DFT results

When GaAl3As4 [Pmm2] is calculated with r2SCAN meta-GGA, the volume of the conventional unit cell is 177.7 Å³, the number of formula units Z is 1 and the volume per atom is 22.21 Å³. When Hf₂ZrCN [R3m, no. 160] is calculated with DFT (PBEsol), the cell volume V (hexagonal axes, 15 atoms) is 214.1 Å³. We ran r2SCAN meta-GGA on NiAs-type NbS [P6₃/mmc, no. 194] (remark: doubtful: it relaxed to a cell whose proportions differ from the given one's by over 8%) and found that its cell volume V is 64.56 Å³, its number of atoms in the cell is 4 and its volume per atom is 16.14 Å³. We ran r2SCAN meta-GGA on Ni6ZnGa5 [Cmmm] and found that its cell volume V (24 atoms) is 284.9 Å³. We ran PET-OMAD-S (machine-learned potential) on Cd₃SeTe₂ [P3̄m1, no. 164] and found that its volume of the conventional unit cell is 152.5 Å³ and its number of formula units Z is 1. When Cd2MnNbO6 [C2/m] is calculated with r²SCAN+U, the unit cell volume is 234.2 Å³, the number of atoms in the cell is 20 and the volume per atom is 11.71 Å³. We ran r²SCAN+U on quadruple perovskite SrCu₃Sn₄O₁₂ and found that its volume of the conventional unit cell (40 atoms) is 456.0 Å³ and its volume per atom is 11.40 Å³. When Cs₂GeI₆ [Fm3̄m, no. 225] is calculated with SevenNet-0 (machine-learned potential), the volume of the conventional unit cell (36 atoms) is 1636 Å³. We ran DFT (PBE) on La2Mn2Ni [Cmce] and found that its volume of the conventional unit cell is 423.2 Å³ and its number of formula units Z is 4. When Ti3O5 [C2/m] is calculated with r²SCAN+U, the unit-cell volume is 359.7 Å³ and the number of formula units Z is 4. We ran r2SCAN meta-GGA on CsLiAuBi [Ama2, no. 40] and found that its conventional cell volume is 582.8 Å³ and its number of atoms in the cell is 16. When FrLuTe₂ [P6₃/mmc, no. 194] is calculated with r²SCAN+D3(BJ), the volume of the unit cell is 306.9 Å³ and the number of formula units Z is 2. When La2YFe2RuSi6 [C2/m] is calculated with SG4, the volume of the unit cell is 419.9 Å³ and the number of atoms in the cell is 24. When V₂HfTa₂C₅ [Imm2, no. 44] is calculated with MACE-MPA-0 (machine-learned potential), the unit-cell volume (20 atoms) is 212.8 Å³ and the volume per atom is 10.64 Å³. When cubic VO is calculated with DFT (PBE), the cell volume is 76.24 Å³ and the number of formula units Z is 4. When Tl₂CuPSe₄ [I4̄, no. 82] is calculated with r²SCAN+rVV10, the conventional cell volume (Z = 2) is 416.5 Å³.